With r2SCAN+rVV10, we obtain for I4/mcm Ta5Si3(110) on R-3c AlF3(01-12) a shortest distance across the interface of 2.02 Å and a dipole-induced potential shift at the interface of -1.13 eV.
Calculations on a film of Ni₂Ge (101) on BaMg₂P₂ (0001) with r2SCAN+rVV10 yield a shortest distance across the interface of 2.23 Å and a dipole-induced potential shift at the interface of 1.70 eV.
With r2SCAN+rVV10, we obtain for a film of AuSn (101̄1) on ZnTe (100) a shortest distance across the interface of 2.56 Å.
Calculations on a film of PtSi (101) on InSe (0001) (P6̄m2) with r2SCAN+rVV10 yield a shortest distance across the interface of 2.67 Å and a dipole-induced potential shift at the interface of 0.420 eV.
With r2SCAN+rVV10, we obtain for a film of NbPd₃ (112) on SnO₂ (101) a shortest distance across the interface of 1.89 Å and a dipole-induced potential shift at the interface of -1.08 eV.
Calculations on a film of TaP (001) on Pd₄Se (001) with r2SCAN+rVV10 yield a shortest distance across the interface of 2.44 Å and a Φ(film) − Φ(substrate) of -0.248 eV.
With r2SCAN+rVV10, we obtain for a film of Pt₂Ge₃ (100) on HgIn (101̄4) a shortest distance across the interface of 2.70 Å and a Φ(film) − Φ(substrate) of 0.441 eV.
Calculations on a film of ZrGe₂ (010) on InS (010) with r2SCAN+rVV10 yield a shortest distance across the interface of 2.47 Å and a dipole-induced potential shift at the interface of -2.49 eV.
With r2SCAN+rVV10, we obtain for a film of BaNbO₃ (111) on CaSnF₆ (112̄0), coincidence cell 2 a shortest distance across the interface of 1.99 Å and a dipole-induced potential shift at the interface of 0.0547 eV.
Calculations on Fm-3m TaN(100) on I222 Ag2BaSnS4(001) with r2SCAN+rVV10 yield a shortest distance across the interface of 2.55 Å and a dipole-induced potential shift at the interface of -0.97 eV.
Calculations on a film of Co₂MnGa (100) on MgS (100) with r2SCAN+rVV10 yield a shortest distance across the interface of 2.35 Å and a dipole-induced potential shift at the interface of 1.70 eV.
Calculations on Cmcm ZrSi(001) on C2/c MgGeO3(110) with r2SCAN+rVV10 yield a shortest distance across the interface of 1.76 Å and a dipole-induced potential shift at the interface of -0.112 eV.
Calculations on a film of WSi₂ (101) on AlSb (110) with r2SCAN+rVV10 yield a shortest distance across the interface of 2.50 Å and a dipole-induced potential shift at the interface of 0.980 eV.
Calculations on a film of NbGe₂ (101̄1) on AlN (112̄0) with r2SCAN+rVV10 yield a shortest distance across the interface of 1.95 Å and a dipole-induced potential shift at the interface of 0.78 eV.
With r2SCAN+rVV10, we obtain for a film of Nb (110) on Lu₂O₃ (110) a shortest distance across the interface of 2.05 Å and a dipole-induced potential shift at the interface of 2.87 eV.
Calculations on P4/mmm TiAlN2(001) [rock salt (100)] on C2/m BiS2(10-1) with r2SCAN+rVV10 yield a shortest distance across the interface of 2.25 Å and a dipole-induced potential shift at the interface of -3.85 eV.